According to r²SCAN, rhombohedral La2Ag5Zn12 [R-3m] has a Re εr at 633 nm wavelength of -10 and a dielectric loss factor ε″ at 633 nm wavelength of 20.

According to r²SCAN, orthorhombic Ru3AuAl4 [Pmmm] has an imaginary part of the dielectric constant due to interband transitions at 3 eV of 11 and an imaginary part of the dielectric constant due to interband transitions at 5 eV of 6.6.

According to r²SCAN, monoclinic Bi3InMo2O12 [C2/c] (temperature: 300 K) has a cutoff frequency for 50% of the phonon heat transport in 100 nm grains of 43 1/cm and a cutoff frequency for 90% of the phonon heat transport in 100 nm grains of 334 1/cm.

At the HSE06 with spin–orbit coupling level, n-type carriers in tetragonal Na2MgB4N4H20 [I4_1/a] shows a Seebeck coefficient S at T = 900 K and doping concentration 1e+18 cm⁻³ of -659 μV/K, a Seebeck coefficient S at T = 900 K and doping concentration 1e+19 cm⁻³ of -461 μV/K, a Seebeck coefficient S at T = 900 K and doping concentration 1e+20 cm⁻³ of -266 μV/K and a Seebeck coefficient S at T = 900 K and doping concentration 1e+21 cm⁻³ of -86 μV/K.

At the r²SCAN level, cubic MgHfCoPt [F-43m] shows a CIE L* of 76, a redness (a*) of -4, a colour coordinate b* of 4 and a C* value in CIELAB color space of 5.

According to PET-OMAD-S (machine-learned potential), Ag2SiSSe2 [Cmc21] has a heat of formation of -0.27 eV/atom.

According to r²SCAN, triclinic Rb2SrPu3O12 [P-1] has a heat of formation of -2.60 eV/atom.

At the r²SCAN level, a (10-10)-oriented hexagonal SrAu5 surface [P6/mmm] (terminated by a half layer of Au over SrAu) shows a work function Φ of 3.86 eV.

According to r²SCAN, orthorhombic Na2MgCl4 [Pbam] has a single-crystal elastic constant C44 of 18.9 GPa, a single-crystal elastic constant C55 of 11.5 GPa and a single-crystal elastic constant C66 of 15.5 GPa.

At the r2SCAN, against HSE06's band edges level, K on Ca's site in CaZnOS [P63mc] shows a defect acceptor level above the valence band edge of 0.60 eV, a min(ET − EV, EC − ET) for the deepest defect level of 0.60 eV, a peak emission energy Eem of the defect of 2.77 eV and a classical capture barrier of 2.82 eV.

According to r²SCAN, cubic Ta6PdAu [Pm-3] has an unscreened Drude ħω_p of 3.82 eV, a lowest plasmon energy ħω_pl of 18.26 eV, a plasmonic FOM (−Re ε/Im ε) at 633 nm of 0.07, a percentage of solar radiation absorbed by an opaque slab of 35 %, a T_vis of a 10 nm film of 13 % and an avg. Im ε_inter for λ from 800 to 2500 nm of 58.

At the r²SCAN level, tetragonal ZrTiSn [P4/nmm] shows a plasma energy ħω_p of 3.23 eV, an rms band velocity at the Fermi level of 3.99 ×10⁵ m/s, a product of electrical resistivity ρ and carrier mean free path λ of 19.7 ×10⁻¹⁶ Ω m², a lowest Drude plasma frequency of 2.23 eV, an ωp,max of 3.63 eV and a ρλ along the most favorable axis of 16.0 ×10⁻¹⁶ Ω m².

According to r2SCAN+rVV10, monoclinic Ba2YS3 [C2/m] has a mean onsite force constant of the barium atoms of 85 N/m, a mean onsite force constant of the yttrium atoms of 94 N/m and a mean onsite force constant of the sulfur atoms of 89 N/m.

According to r2SCAN+rVV10 with HSE06 band edges, Os(0001) on Li3PO4(110) (lithiophosphate structure) has an n-SBH of 4.59 eV.

At the r²SCAN level, perovskite YGaO3 [Pnma] shows a S11 at 0 K of 4.72 1/TPa, a S22 at 0 K of 5.09 1/TPa, a S33 at 0 K of 4.31 1/TPa, a S12 at 0 K of -1.83 1/TPa, a S13 at 0 K of -1.27 1/TPa and a S23 at 0 K of -1.39 1/TPa.

At the r²SCAN level, orthorhombic La3Co [Pnma] shows a modulus of rigidity (G) of 12.1 GPa, a Young's modulus of 32.0 GPa, a Poisson's ratio (μ) of 0.33, a D_calc of 6.59 g/cc, a K of 30.3 GPa and a universal anisotropy index (5G_V/GR + KV/KR − 6) of 0.57.

According to r²SCAN, hexagonal Sc8IrIn3 [P6_3mc] has an average net Bader charge per Sc atom of 1.36 e, an average net Bader charge per Ir atom of -3.67 e and an average net Bader charge per In atom of -2.40 e.

At the MACE-MPA-0 (machine-learned potential) level, orthorhombic Nb3Ru5Ir4 [Pmmm] (remark: without LO-TO splitting) shows a highest optical phonon frequency at Γ of 203 1/cm.

At the r²SCAN level, cubic Ca8PN4 [F-43m] shows a number of electrons outside the atoms per formula unit of 0.55.

According to r2SCAN with HSE06 band edges, the point defect Si_Sb in tetragonal double perovskite Sr2GaSbO6 (remark: further charges may be stable) has a trap level Et − Ev (0/-1) of 1.40 eV and a trap depth Ec − Et (0/-1) of 1.84 eV.

At the r2SCAN+rVV10 level, Se [C2221] shows a principal EFG component Vzz at the Se site of -54.8 ×10²¹ V/m² and a quadrupole asymmetry parameter for selenium of 0.43.

According to r²SCAN, monoclinic ordered SrIn1.5Ga0.5 [Cm] has a Sr 4d partial density of states at the Fermi level per eV per Sr atom of 0.23, an In 5s partial density of states at the Fermi level per eV per In atom of 0.045, an In 5p partial density of states at the Fermi level per eV per In atom of 0.19, a Ga 4s partial density of states at the Fermi level per eV per Ga atom of 0.067 and a Ga 4p partial density of states at the Fermi level per eV per Ga atom of 0.20.

At the LDA level, monoclinic Ge4SSeTe2 [Pm] shows a lowest q = 0 optical phonon frequency ν_opt (minus sign if imaginary) of 27.00 1/cm.

At the r²SCAN level, cubic Sc6Mg2CN [Fm-3m] shows a magnetization M of 0.14 Bohr magnetons per atom.